compound; space group; system; theory; remark; result
Cs3Ba2PuO6; C2/m; -; r2SCAN+U; -; volume 21.8 Å³ per atom
WO2; R3m; -; r2SCAN+D3(BJ); doubtful: two programs disagree under rev-vdW-DF2; lattice constant c 14.93 Å
ordered Sr0.5Ca0.5Te (21-34); R-3m, No. 166; SrCaTe2-terminated, with SrCaTe2 beneath, from the bulk band edges; r2SCAN+rVV10; -; surface electron affinity 2.73 eV
NaPrTe2; Fd-3m, No. 227; V_Pr; r2SCAN+rVV10 with HSE06 band edges; further charges may be stable; "zero phonon line (electron capture at charge -2) 0.79 eV; relaxation energy (electron capture at charge -2) 0.35 eV; mean phonon energy (electron capture at charge -2) 16 meV; lower bound on the Huang Rhys factor (electron capture at charge -2) 22.5; classical barrier to nonradiative capture (electron capture at charge -2) 0.14 eV; emission peak if radiative (electron capture at charge -2) 0.44 eV"
AuCoF6; P-1, No. 2; nanosheet, 3-layer slab; r²SCAN; -; surface ionization energy 8.69 eV
Sc3Cu2Ag; P4/mmm, No. 123; -; r²SCAN; -; states at the Fermi level 0.66 per eV per atom
Ti2Pd2AlSb (1 1 0); I-42d, No. 122; d_slab = 8.5 Å; MACE-MPA-0 (machine-learned potential); -; surface energy 1.23 J/m²
RuPt; P4/nmm; -; r²SCAN; -; elastic Debye temperature 395.6 K